Calculated properties

Crystal; Space group; Functional; Result
ZnHgSe2; R3m; DFT-PBEsol; "unit cell volume (hexagonal axes) 306.9 Å³; number of formula units Z 3"
CoLuC2; Amm2; PBE+D3; "cell volume 89.36 Å³; number of formula units Z 2"
WNb2RuC4; Pmm2; DFT-PBEsol; "unit cell volume 84.61 Å³; number of formula units Z 1"
Al2RhFe; P4/mmm; DFT-PBEsol; "unit cell volume 49.08 Å³; number of formula units Z 1; volume per atom 12.27 Å³"
In3Ag2Au4; C2/m; PET-OMAD-S (machine-learned potential); volume of the conventional unit cell (Z = 2) 341.1 Å³
rhombohedral AlBiO3; -; PW91; conventional cell volume (hexagonal axes, 30 atoms) 341.9 Å³
cubic CaSiO3 perovskite; Pm-3m; r2SCAN0; "conventional cell volume 44.70 Å³; number of formula units Z 1; volume per atom 8.940 Å³"
AlBaBO4; Cm; DFT-r2SCAN; "cell volume V (14 atoms) 189.7 Å³; volume per atom 13.55 Å³"
BiIn2Ag6Sb; P-6m2; DFT-r2SCAN; "cell volume 229.5 Å³; number of atoms in the cell 10"
Rh2YbB2C; I4/mmm; DFT-r2SCAN; "conventional cell volume 146.2 Å³; number of formula units Z 2"
V2Tl2Cs2O7; R-3m; DFT-r2SCAN; "volume of the unit cell (hexagonal axes) 856.8 Å³; number of formula units Z 3"
Rh4YCe3P4; C2; DFT-HSE06; "cell volume 444.5 Å³; number of atoms in the cell 24"
Nb12MoW3; I4/mmm; MACE-MPA-0 (machine-learned potential); unit-cell volume (32 atoms) 561.7 Å³
Ga2Li2SiS6; Cc; DFT-HSE06; "cell volume V 917.3 Å³; number of atoms in the cell 44"
SbSe2; C2/m; r2SCAN+rVV10; unit-cell volume (12 atoms) 352.3 Å³
Ga3Al3P5As; P1; GFN1-xTB (tight binding); unit-cell volume (Z = 1) 263.9 Å³